Calculated properties

When Mg6IrIn2 (Immm) is calculated with r2SCAN, the calculated band gap including spin-orbit coupling is 0.00 eV. We ran r²SCAN's bands with HSE06's correction to the gap (with spin-orbit coupling) on paracostibite (cobalt antimony sulfide) (temperature: 900, carriers: electrons, doping: 19) and found that its calculated band gap including spin-orbit coupling is 1.32 eV. When CoSbS (pararammelsbergite type, Pbca) is measured, the band gap is 0.5 eV (thermal gap, from data above 600 K, resistivity vs temperature). When Pd5Cu2Au4 (C2/m) is calculated with r2SCAN, the calculated band gap including spin-orbit coupling is 0.00 eV. We ran r2SCAN on TiRhPt4 (C2/m) and found that its calculated band gap including spin-orbit coupling is 0.00 eV. We ran HSE06 on Ba2AgAuSb2 (P-6m2) and found that its calculated band gap including spin-orbit coupling is 0.00 eV. We ran r2SCAN on La5Mg2Sn (I4/mmm) and found that its calculated band gap including spin-orbit coupling is 0.00 eV. When LaPdPt2 (P4/mmm) is calculated with r2SCAN, the calculated band gap including spin-orbit coupling is 0.00 eV. When Cs4CaHg3F12 (Im-3m) is calculated with HSE06, the calculated band gap including spin-orbit coupling is 3.10 eV. When Sr32Mg16AlP31 (Cm) is calculated with LAK, the calculated band gap including spin-orbit coupling is 0.90 eV. When CaZn31O16Se16 (C2) is calculated with r²SCANh, the calculated band gap including spin-orbit coupling is 1.82 eV, the ρ is 5.63 g cm⁻³ and the energy above the convex hull of competing phases is 117 meV per atom. We ran HSE06 on Cs10Ag5MnTa4Te20 (Fddd) and found that its calculated band gap including spin-orbit coupling is 0.56 eV. We ran r2SCAN on Ba2La3Cu2CmO10 (Amm2) and found that its calculated band gap including spin-orbit coupling is 1.39 eV. When Tl3BiSn2Te6 (C2/m) is calculated with r²SCAN+rVV10, the calculated band gap including spin-orbit coupling is 0.00 eV. When YMg5Sn6 (C2/m) is calculated with r2SCAN, the calculated band gap including spin-orbit coupling is 0.00 eV. We ran r2SCAN on Ca2In5Sn5 (P-1) and found that its calculated band gap including spin-orbit coupling is 0.00 eV. When Zr2AuAl (P4/mmm) is calculated with r2SCAN, the calculated band gap including spin-orbit coupling is 0.00 eV. When KNiPu2S4 (Cmcm) is calculated with r2SCAN, the calculated band gap including spin-orbit coupling is 0.00 eV. When Ca2Rh4InSn3 (P-4m2) is calculated with r2SCAN, the calculated band gap including spin-orbit coupling is 0.00 eV. When Ir2Pt (Immm) is calculated with r2SCAN, the calculated band gap including spin-orbit coupling is 0.00 eV. When ZrAsTe (Immm) is calculated with HSE06, the calculated band gap including spin-orbit coupling is 0.00 eV. We ran r2SCAN on Pd2SbO6 (P42/mnm) and found that its calculated band gap including spin-orbit coupling is 0.00 eV. When Y6AuP2Se3 (C2/m) is calculated with r2SCAN, the calculated band gap including spin-orbit coupling is 0.00 eV. When a randomly substituted solid solution of ZnGexSi1−xP2 (x = 0.625) (I-42d) is calculated with HSE06, the calculated band gap including spin-orbit coupling is 1.93 eV, the calculated lowest direct bandgap is 2.00 eV and the calculated bandgap bowing coefficient b is 0.08 eV. When NiRhSb6 (C2/m) is calculated with r²SCAN+rVV10, the calculated band gap including spin-orbit coupling is 0.00 eV. We ran r2SCAN on ScPtSi3 (Cmmm) and found that its calculated band gap including spin-orbit coupling is 0.00 eV. When SrPd4Sb2 (P42/mnm) is calculated with r2SCAN, the calculated band gap including spin-orbit coupling is 0.00 eV. We ran r²SCAN+U on Sr4CrTa3O12 (Im-3m) and found that its calculated band gap including spin-orbit coupling is 0.00 eV. We ran r2SCAN on AgAu6Ga (P4/mmm) and found that its calculated band gap including spin-orbit coupling is 0.00 eV. When CaAuP (P63/mmc) is calculated with HSE06, the calculated band gap including spin-orbit coupling is 0.00 eV. When Hf2ZrNiPd3As4 (Pm) is calculated with r2SCAN, the calculated band gap including spin-orbit coupling is 0.00 eV. When TaNi2Te2Se (P21/m) is calculated with r²SCAN+rVV10, the calculated band gap including spin-orbit coupling is 0.00 eV. We ran r²SCAN+rVV10 on CmHCl2 (R3m) and found that its calculated band gap including spin-orbit coupling is 2.91 eV.